Simulation summary

C10H10Cl2HgN6O2 in P-1 (at 6 GPa) was studied in rVV10, where its calculated bandgap equals 1.68 eV. Within r2SCAN, ScSe in P63/mmc is found to have a calculated bandgap of 0.00 eV.